DFT results

Q: What does r2SCAN give for the (111) facet of calcium orthostannate (Ca<sub>2</sub>SnO<sub>4</sub>) (Pbam)?
A: The surface ionization energy is 5.02 eV.

Task: estimate the r2SCAN result for Rh<sub>4</sub>RuCr<sub>3</sub> (I4/mmm).
Answer: electrons per atom (filled shells, Cr 3d) 4.9, band centre from the Fermi level (filled shells, Cr 3d) -2.03 eV, electrons per atom (filled shells, Ru 4d) 7.1, band centre from the Fermi level (filled shells, Ru 4d) -3.12 eV, electrons per atom (filled shells, Rh 4d) 8.2 and band centre from the Fermi level (filled shells, Rh 4d) -2.97 eV

Q: What does r²SCAN+rVV10 give for amorphous 90.7HfO<sub>2</sub>-9.3Lu<sub>2</sub>O<sub>3</sub> (mol%) (remark: a learned potential made the glass)?
A: The Cahill-Pohl minimum thermal conductivity at 300 K is 0.88 W/(m K), the Cahill-Pohl minimum thermal conductivity at high temperature is 0.97 W/(m K), the longitudinal speed of sound is 4.66 km/s and the transverse speed of sound is 2.42 km/s.

Q: What does r2SCAN give for AlGa<sub>2</sub>NAs<sub>2</sub> (I-4m2)?
A: The lowest optical phonon at the zone centre (negative if imaginary) is 73.16 cm⁻¹.